Calculated properties

samarium orthotantalate (SmTaO4) in C2/c, monoclinic was studied in r2SCAN, where its unit-cell volume (24 atoms) equals 308.6 Å³.

Within r²SCAN+U, TiOS in P2_13, cubic is found to have a unit-cell volume (12 atoms) of 159.6 Å³ and a volume per atom of 13.30 Å³.

Within LDA, AlBN2 in P-6m2, hexagonal is found to have a unit-cell volume of 47.56 Å³ and a number of formula units Z of 1.

Pd3CuZn2 in P4/mmm, tetragonal was studied in r2SCAN, where its unit-cell volume (6 atoms) equals 81.90 Å³.

Ca3NiGe3 in C2/m, monoclinic was studied in r2SCAN, where its unit-cell volume (28 atoms) equals 608.2 Å³.

Within r²SCAN+rVV10, Li2ZnSiTe4 in I-42m, tetragonal is found to have a unit-cell volume of 454.1 Å³ and a number of formula units Z of 2.

Fe3SnAl2 in P4/mmm, tetragonal was studied in LDA, where its unit-cell volume (Z = 1) equals 73.28 Å³.

Within PBEsol, Ti3Nb in Amm2, orthorhombic is found to have a unit-cell volume of 134.3 Å³ and a number of atoms in the cell of 8.

Within PET-OMat-S (machine-learned potential), Cd2Mg3ZnTe6 in P1, triclinic is found to have a unit-cell volume of 410.9 Å³ and a number of atoms in the cell of 12.

Ni3GeS5 in P21/m was studied in r²SCAN+rVV10, where its unit-cell volume equals 309.6 Å³ and its number of atoms in the cell equals 18.

Within r2SCAN, LuBi3O6 in R-3, rhombohedral is found to have a unit-cell volume (hexagonal axes) of 1013 Å³ and a number of formula units Z of 6.

Within r²SCAN+rVV10, Ge2Sb2Te3 in R-3m, rhombohedral is found to have a unit-cell volume (hexagonal axes, 21 atoms) of 592.4 Å³.

Y4O4BrCl3 in P4mm was studied in PBE, where its unit-cell volume equals 252.7 Å³, its number of formula units Z equals 1 and its volume per atom equals 21.06 Å³.

YHg in Pm-3m was studied in LDA, where its unit-cell volume (Z = 1) equals 47.61 Å³ and its volume per atom equals 23.81 Å³.

MgPbSe2 in R-3m was studied in PBEsol, where its unit-cell volume (hexagonal axes) equals 292.1 Å³ and its number of atoms in the cell equals 12.

titanium(IV) bromide (TiBr4) in Pa-3, cubic was studied in PBEsol, where its unit-cell volume (40 atoms) equals 1476 Å³.